Computed values

Q: What does r2SCAN+U give for NiMn4O8 [C2/m, #12]?
A: The stiffness coefficient c11 is 137 GPa, the stiffness coefficient c12 is 45.1 GPa, the stiffness coefficient c13 is 21.3 GPa, the stiffness coefficient c22 is 363 GPa, the stiffness coefficient c23 is 66.3 GPa and the stiffness coefficient c33 is 214 GPa.

Task: estimate the r2SCAN+rVV10 result for C14H26CdN2O12 [P-1].
Answer: stiffness coefficient c45 7.3 GPa, stiffness coefficient c46 -5.3 GPa and stiffness coefficient c56 -2.2 GPa

Q: What does r2SCAN+rVV10 give for Y4TeSe3 [P63/mmc]?
A: The stiffness coefficient c11 is 112 GPa, the stiffness coefficient c12 is 62.7 GPa, the stiffness coefficient c13 is 66.7 GPa, the stiffness coefficient c33 is 117 GPa and the stiffness coefficient c44 is 68.1 GPa.

Q: What does r2SCAN+rVV10 give for Ni2AsTe2 [P6_3/mmc, #194]?
A: The stiffness coefficient c11 is 114 GPa, the stiffness coefficient c12 is 72.4 GPa, the stiffness coefficient c13 is 35.2 GPa, the stiffness coefficient c33 is 26.4 GPa and the stiffness coefficient c44 is 13.3 GPa.